DFT results

Q: What does r²SCAN give for FeNi14Rh (Amm2)?
A: The local magnetic moment on Fe is 3.15 μ_B and the local magnetic moment on Rh is 0.73 μ_B.